Q: What does r2SCAN+U give for CeSiBO5 (P31, trigonal)?
A: The spontaneous polarisation is 4.4 μC/cm² and the switching barrier upper bound is 2.7 meV/atom.

Task: estimate the r2SCAN meta-GGA result for Ag3VS4 (Pmn21, orthorhombic).
Answer: spontaneous polarisation 65.6 μC/cm², switching barrier upper bound 173 meV/atom, polar well depth upper bound 173 meV/atom, ideal switching field upper bound 58.3 MV/cm and non-polar reference's energy above the crystal 173 meV/atom

Q: What does r2SCAN meta-GGA give for barium bismuth tantalate (Cmc21, orthorhombic)?
A: The spontaneous polarisation is 49.4 μC/cm², the switching barrier upper bound is 7.9 meV/atom, the polar well depth upper bound is 7.9 meV/atom, the ideal switching field upper bound is 5.0 MV/cm and the non-polar reference's energy above the crystal is 7.9 meV/atom.

Q: What does r2SCAN meta-GGA give for BaMg2Ti2O7 (Imm2, orthorhombic)?
A: The spontaneous polarisation is 40.2 μC/cm², the switching barrier upper bound is 10.5 meV/atom, the polar well depth upper bound is 10.5 meV/atom, the ideal switching field upper bound is 5.7 MV/cm and the non-polar reference's energy above the crystal is 10.5 meV/atom.